The V_O–Mg_Ti pair in rutile (titanium dioxide) was studied in HSE (remark: sensitive to the host's soft mode), where its metastable transition level ε(+1/0) measured from the VBM equals 0.26 eV and its metastable transition level ε(+1/0) measured down from the CBM equals 3.12 eV.

Within PBE0, the W_Hf–La_Hf pair in HfZrO4 (HZO) [Pc] (ordered arrangement of the alloy atoms) (remark: some electrons of La_Hf–W_Hf(-4) may be the host's own) is found to have a metastable transition level ε(−3/−4) measured from the VBM of 5.41 eV.

Within r²SCAN, the F_N–Ca_Ga pair in wurtzite gallium nitride is found to have a metastable transition level ε(0/−1) measured from the VBM of 2.35 eV.

The Cl_Te–Al_Zn pair in sphalerite zinc telluride was studied in r²SCAN (remark: the host may rearrange around Al_Zn–Cl_Te(0); Al_Zn–Cl_Te can rearrange into a lower defect), where its metastable transition level ε(+1/0) measured from the VBM equals 0.71 eV.